We ran EAM (force field) on Ti₃W₅ in P4̄m2, no. 115 and found that its cell volume is 134.9 Å³ and its number of atoms in the cell is 8. When PtW in Pmma, no. 51 is calculated with HSEsol+SOC, the unit cell volume (Z = 2) is 59.26 Å³. When AuS in C2/m is calculated with LDA (remark: doubtful: it relaxed to a cell whose proportions differ from the given one's by over 8%), the unit-cell volume (Z = 4) is 152.2 Å³ and the volume per atom is 19.03 Å³. We ran MACE-MPA-0+D3(BJ) (machine-learned potential) on Ba2Sr2HfZr3O12 in P-1 and found that its unit cell volume is 290.8 Å³, its number of formula units Z is 1 and its volume per atom is 14.54 Å³. We ran PBEsol on GeN₄SiZn₂ in Pc, no. 7 and found that its cell volume is 172.6 Å³ and its number of formula units Z is 2. When InRhTe2 in R-3m is calculated with r2SCAN, the unit-cell volume (hexagonal axes) is 358.1 Å³ and the number of atoms in the cell is 12. We ran EAM (force field) on Ag₂Ni in Fmmm, no. 69 and found that its unit cell volume is 185.5 Å³, its number of atoms in the cell is 12 and its volume per atom is 15.46 Å³. We ran PBE+D3(BJ) on InSe in R3m, no. 160 and found that its unit cell volume (hexagonal axes, Z = 6) is 348.3 Å³.